the study of doping limits (r²SCAN, against HSE06's band edges) gives Rb₂CO₃ (rubidium carbonate) (#14) an n-type doping limit (E_CBM − EF) of 0.51 eV.